With LDA, we obtain for Cd3HgZn3S7 in R3m a unit-cell volume (hexagonal axes, Z = 3) of 919.1 Å³ and a volume per atom of 21.88 Å³.
With MACE-MPA-0 (machine-learned potential), we obtain for Ni2Cu3Al3 in P4mm a unit-cell volume (Z = 1) of 100.7 Å³.
Calculations on La5P4Sb in Immm with r²SCAN yield a unit-cell volume of 586.7 Å³ and a number of formula units Z of 2.
With r²SCAN+U, we obtain for AlV(BO3)2 in R-3 a unit-cell volume (hexagonal axes, 30 atoms) of 253.5 Å³ and a volume per atom of 8.450 Å³.
With HSE06, we obtain for BiZnO3 in R3 a unit-cell volume (hexagonal axes, 30 atoms) of 385.5 Å³.
Calculations on (HCl)2(Br2) in P-1 with r²SCAN+rVV10 yield a unit-cell volume (6 atoms) of 137.2 Å³.
With PBEsol, we obtain for VNb2CN2 in Amm2 a unit-cell volume of 121.2 Å³ and a number of formula units Z of 2.
Calculations on Al2Se5 in I4/m with PBEsol yield a unit-cell volume of 331.3 Å³, a number of atoms in the cell of 14 and a volume per atom of 23.66 Å³.
Calculations on ordered Mg0.25Zn0.75S0.5Se0.5 in Cmm2 with r²SCAN yield a unit-cell volume (16 atoms) of 349.0 Å³.
With PET-OMat-S (machine-learned potential), we obtain for HfZrVN3 in P3m1 a unit-cell volume of 65.78 Å³, a number of atoms in the cell of 6 and a volume per atom of 10.96 Å³.
Calculations on Ti3Bi2Sb in Cmcm with r²SCAN yield a unit-cell volume (24 atoms) of 517.4 Å³.
With r²SCAN+SOC, we obtain for Pt2PbSi2 in P63/mmc a unit-cell volume (Z = 2) of 184.7 Å³.